Calculated properties

SrPdGaSn in R3m; r2SCAN meta-GGA; tin electric field gradient (Vzz): -1.71 ×10²¹ V/m²; EFG asymmetry (Sn): 0.00
Mg2Al2Te2S3 in P-3m1; r²SCAN+rVV10 and r²SCAN; frequency of the strongest Raman-active phonon: 68 cm^-1; area percentage of the strongest Raman peak: 48; scattering efficiency per unit path length and solid angle of the strongest Raman peak: 1300 ×10⁻⁹ per cm per sr; sum of the scattering efficiencies of all Raman lines: 2700 ×10⁻⁹ per cm per sr; mean optical dielectric constant: 5.61
(110) PuSb2 surface in Cmce, 6.5 Å thick; PBEsol+SOC; magnetic moment: 1.53 μB per atom
La2PdCu in Amm2; PET-OMAD-S (machine-learned potential) (remark: doubtful: it relaxed to a cell whose proportions differ from the given one's by over 8%); lowest zone-centre optic mode frequency (negative when imaginary): 82.06 cm^-1
Ce3BiO4Cl4 in Pmm2; r²SCAN+U; E_hull: 0.0 meV/atom; density ρ: 6.04 g/cm³
In2BNAs2 in Cm; r2SCAN meta-GGA; avg. 1NN shell distance (As site): 2.211 Å
melilite-type Sr2MgGe2O7, Vac_O defect, 2c site (0, 0.5, 0.82), most favorable growth conditions for this defect; r²SCAN with HSE06 band edges (remark: further charges may be stable); formation energy E_f of the defect with charge +1 for a Fermi level at the top of the valence band: -1.15 eV; formation energy E_f of the defect with charge 0 for a Fermi level at the top of the valence band: 0.61 eV
FeSbO2Br in P21; r²SCAN+U+rVV10; average Bader charge of Fe: 1.42 e; average Bader charge of Sb: 1.92 e; average Bader charge of O: -1.33 e; average Bader charge of Br: -0.68 e
CaPd3Zn2 in P6/mmm; r2SCAN meta-GGA; calcium electric field gradient (Vzz): 0.79 ×10²¹ V/m²; EFG asymmetry (Ca): 0.00; magnitude of e²qQ/h at the Ca site: 0.780 MHz; max. NQR freq. (Ca): 0.167 MHz; palladium electric field gradient (Vzz): -11.2 ×10²¹ V/m²; EFG asymmetry (Pd): 0.39
K4Pb2S2TeSe in Pm; r2SCAN meta-GGA; density ρ: 3.678 g/cm³; average nearest-neighbor distance: 2.876 Å; lattice parameter a: 9.111 Å; cell length b: 4.451 Å; cell length c: 9.679 Å; interaxial angle β in the conventional cell: 104.5 degrees
sillenite Bi12TiO20; r²SCAN shifted to the HSE06 gap + spin-orbit coupling; direct optical absorption onset E_onset at 10 μm⁻¹: 3.72 eV; direct contribution to the absorption coefficient at 589 nm: 0.00 per μm; ideal PCE at 0.5 μm absorber thickness (direct transitions only): 1.1 %
La2Ti2O7 in C2/m; r2SCAN meta-GGA; lanthanum electric field gradient (Vzz): -15.9 ×10²¹ V/m²; EFG asymmetry (La): 0.88; magnitude of e²qQ/h at the La site: 79.2 MHz; max. NQR freq. (La): 15.6 MHz; titanium electric field gradient (Vzz): 2.55 ×10²¹ V/m²; EFG asymmetry (Ti): 0.52
Zr2Be2Cd in Cmmm; r2SCAN meta-GGA; (ρλ)_max (worst transport axis): 49.4 ×10⁻¹⁶ Ω m²
TiTaW2C4 in P-3m1; r2SCAN meta-GGA; magnetic moment: 0.00 μB per atom
Au3SnBi2 in Cmcm; r²SCAN+rVV10; stiffness matrix element C44: 25.4 GPa; stiffness matrix element C55: 24.1 GPa; stiffness matrix element C66: 12.1 GPa
Mn3Fe in Immm; r2SCAN meta-GGA; position of the reflectivity dip: 420 nm; reflectance at the local minimum of the reflection spectrum: 53 %
LaPt in Cmcm; GGA-PBEsol; electron-phonon coupling parameter: 0.402; electronic mean free path ℓ at 300 K: 7.404 nm
Mg2V2O7 in C2/c, (001) surface, ending in Mg over O; r2SCAN meta-GGA; surface energy σ: 0.93 J m-2
Ba2GaGe3 in Fmmm; r2SCAN meta-GGA; cell volume per atom: 27.9 A^3/atom
CuZn3InS5 in P1, Vac_Zn defect, Wyckoff position 1a (0.99, 0.4, 0.79); r²SCAN with HSE06 band edges (remark: further charges may be stable); emission FWHM at 300 K for electron capture in charge state -1: 0.23 eV
Ag2GeS3 in P21/c; r2SCAN meta-GGA; me*: 0.22 m0
BTe in R-3m, at T = 600 K; r²SCAN+rVV10; median group velocity vg of the heat carriers in the direction of maximum thermal conductivity: 2.1 km/s; τ_median of heat carriers along the axis of largest κ: 24 ps
Ac3AgHg2 in Cmmm; r2SCAN meta-GGA; width of the hyperbolic region: 0.00 eV; mean interband ε″ (800–2500 nm): 33
GaAl5P3As3 in Pm, neutral P_i defect, vs. pure elements, 24 atoms/cell; r²SCAN+rVV10 (remark: doubtful: it includes the strain energy of another functional's geometry); formation energy: 3.59 eV
ScMoSi in P4/nmm; r2SCAN meta-GGA (remark: the magnetic order is undecided); magnetic moment: 0.06 μB per atom
Si28.6Y11.7O29.9N29.9 glass; r2SCAN meta-GGA (remark: a learned potential made the glass); static relative permittivity: 11.0
CaMnBr4 in C2/m; r²SCAN+U+rVV10; largest sphere-integrated spin magnetisation: 4.57 μ_B
EuCu2Ga2 in P4/nmm; r2SCAN meta-GGA; B0: 80 GPa
Zn2TiO4 in Imma, CB electrons; HSE06 + spin-orbit coupling; maximum PF/τ at 300 K with a Seebeck coefficient of at least 100 μV/K in magnitude: 4.4 ×10¹⁰ W/(m K² s)
Tl4GeBi2S in I-42m; SevenNet-l3i5 (machine-learned potential) (remark: without LO-TO splitting); top zone-centre optical mode: 176 cm^-1
L12 PdCu3 in Pm-3m, at p = 3 GPa; MEAM (force field); lowest zone-centre optic mode frequency (negative when imaginary): 130.3 cm^-1
BaPbSSe in R3m; GGA-PBEsol; Debye temperature (elastic): 212.6 K